HSE06 hybrid DFT gives Rb2CrVS4 (C2/c) a calculated direct gap Eg^dir of 1.74 eV.

r2SCAN+rVV10 predicts that ZrSnCl6 (P-31c) has a Zr-site Vzz of 0.68 ×10²¹ V/m², an EFG asymmetry parameter η at the Zr site of 0.00, an absolute value of the nuclear quadrupole coupling constant of zirconium of 2.88 MHz, a highest Zr NQR frequency of 0.865 MHz, a Sn-site Vzz of 2.40 ×10²¹ V/m² and an EFG asymmetry parameter η at the Sn site of 0.00.

MACE-MPA-0 (machine-learned potential) gives a neutral Zn-site vacancy in VRu2Zn (P4/mmm) (32-atom cell, from the pure elements) a formation energy E_f of 2.10 eV.

r2SCAN meta-GGA gives Sr2YbAmO6 (P21/c) a mean atoms-in-molecules (AIM) charge on Sr of 1.61 e, a mean atoms-in-molecules (AIM) charge on Yb of 2.13 e, a mean atoms-in-molecules (AIM) charge on Am of 2.40 e and a mean atoms-in-molecules (AIM) charge on O of -1.29 e.

PBE0+SOC gives BaSr2In3Sn3H3 (R3) a bulk modulus B0 of 38 GPa.

r2SCAN meta-GGA gives Cs3RbS2 (P-4m2) a directionally averaged hole effective mass (harmonic mean) of 2.231 m_e.

r2SCAN meta-GGA predicts that Ag3(SO4)F (P-43m) has an average volume per atom of 13.8 Å³ per atom.

r2SCAN+rVV10 gives Sn2GeSe3 (P3m1) a formation energy relative to the convex hull of 58 meV/atom, an atomisation energy per atom of 3.52 eV per atom, a density of 5.91 g/cm³ and a ΔEf with SOC of -0.334 eV per atom.

r2SCAN+rVV10 with HSE06 band edges gives Au(111) on top of YAlO3(100) an electron barrier height of 3.95 eV.

MACE-MPA-0 (machine-learned potential) predicts that SrPbSn2O6 (R3) has a Voigt–Reuss–Hill shear modulus of 37.71 GPa, a Young's modulus E in the Hill approximation of 99.56 GPa, a maximum phonon frequency at Γ (simulation cell) of 558.0 cm^-1, a ν (Hill average) of 0.320, a vL (polycrystal) of 4.634 km s⁻¹ and a speed of sound (shear waves, polycrystal) of 2.384 km s⁻¹.

r2SCAN with HSE06 band edges gives a N atom occupying an O lattice site in α-HfW2O8 (site 12b at 0.04 0.81 0.82, in the growth that favours it most) a formation energy with the Fermi level at midgap of 3.21 eV.

r2SCAN + SOC gives Sr4BiSbO (I4mm) (remark: The undoped crystal's own electrons and holes change the coefficient by 10 μV/K or more up to 10¹⁸ per cm³ at 900 K, and the second set's often at heavier doping and lower temperature too. Those values hang on the gap, and on giving electrons and holes the same relaxation time. r2SCAN usually makes a gap too narrow. HSE06 gives these bands a gap of 1.11 eV) an intrinsic Saa(600 K) of -132 μV/K, an intrinsic Saa(900 K) of -111 μV/K, an undoped thermopower at 600 K with ∇T along c of -391 μV/K and an undoped thermopower at 900 K with ∇T along c of -224 μV/K.